First-principles data

With r²SCAN+rVV10, we obtain for K2TeI6 (space group P21/c) a density of 4.34 g/cm³, an energy above competing phases of -33 meV/atom and a cohesive energy of 2.31 eV/atom. Calculations on LaCu2 (space group P6/mmm) (fixed LaGa2 cell) with PBEsol yield a density of states within about 0.2 eV of the Fermi level of 0.725 states/eV per atom, a mean Fermi velocity of 4.434 10⁵ m/s, a shear modulus (Hill average) of 6.06 GPa, a Young's modulus (Hill average) of 17.33 GPa, an elastic constant C11 of 64.70 GPa and an elastic constant C12 of 58.66 GPa. Calculations on In3AlGa2P3As3 (space group Cm) with PBEsol yield a volume of 24.0 Å³ per atom. Calculations on AlSb, doped with 10^19 cm⁻³ Ge, grown at 900 °C with anion share 0 with HSE (33% exact exchange) defect energies in mass action yield a log10 of the holes per cm³ of 19.00, a log10 of the solubility per cm³ of 19.99 and a supersaturation of -0.466 eV. Calculations on ScInF6 (space group R-3) with r²SCAN+U yield a density of 3.73 g/cm³. Calculations on Na3LiH4 (space group Pm-3m) with PBEsol yield a volume of 12.5 Å³ per atom. With LDA, we obtain for Nb (uniaxial strain ∥ [110]: -2%) a density of states within about 0.2 eV of the Fermi level of 1.528 states/eV per atom and a mean Fermi velocity of 5.536 10⁵ m/s. With HSE06, we obtain for Li4BeTeI4 (space group P3m1) a computed least direct gap of 3.99 eV.